First-principles data

DFT-PBEsol run on La2SnO in P4/nmm, (001) surface, 9.2 Å film finished: DOS within ~0.2 eV of EF = 0.256 states/eV per atom
CAM-B3LYP run on monoclinic Ca2AgAuO4 in C2/m finished: Debye temperature from elastic constants = 362.1 K
DFT-r2SCAN run on FeRu2In in R-3m finished: bulk modulus = 203 GPa
DFT-r2SCAN run on orthorhombic La3Rh2Cu2Si4 in Immm finished: volume-normalised absorption cross-section of a small spherical particle in water over 400–700 nm = 20 μm²/μm³, volume-normalised absorption cross-section of a small spherical particle in water over 700–1350 nm = 5.5 μm²/μm³
HSE06 with spin–orbit coupling run on monoclinic Mg6SeS5 in C2/m, free carriers (electrons) finished: thermopower at 600 K for a doping level of 1e+18 cm⁻³ = -539 μV/K, thermopower at 600 K for a doping level of 1e+19 cm⁻³ = -342 μV/K, thermopower at 600 K for a doping level of 1e+20 cm⁻³ = -159 μV/K, thermopower at 600 K for a doping level of 1e+21 cm⁻³ = -48 μV/K
HSEsol run on tetragonal Y8Si5C in I-4, +2.4% equibiaxial strain in (001) finished: calculated band gap = 0.00 eV
DFT-r2SCAN run on HoNiGa4 in Cmcm finished: NN Ni–Ga separation = 2.32 Å, nearest-neighbour spacing d(Ga–Ga) = 2.59 Å, NN Ho–Ga separation = 2.86 Å
DFT-HSE06 run on orthorhombic TaNi in Cmcm finished: cell volume per atom = 14.2 Å³/atom